DFT results

r2SCAN+rVV10 predicts that La4IrTe2Se (P2/m) has a ⟨ε_2^inter⟩ (800–2500 nm) of 11.
r²SCAN predicts that CaLa3Ag4 (No. 123) has a ⟨ε_2^inter⟩ (800–2500 nm) of 29.
r²SCAN predicts that Ta4CoGe (No. 124) has a ⟨ε_2^inter⟩ (800–2500 nm) of 36.
r²SCAN predicts that Mn2CoAl (P4mm) has a ⟨ε_2^inter⟩ (800–2500 nm) of 21.
r²SCAN gives YNiAuSi2 (No. 119) a ⟨ε_2^inter⟩ (800–2500 nm) of 22.
r²SCAN gives LaPdAl4Ge2 (R-3m) a ⟨ε_2^inter⟩ (800–2500 nm) of 19.
r2SCAN+rVV10 predicts that BaCu2BiSb (No. 129) has a ⟨ε_2^inter⟩ (800–2500 nm) of 15.
r²SCAN gives SrAgGe (No. 44) a ⟨ε_2^inter⟩ (800–2500 nm) of 10.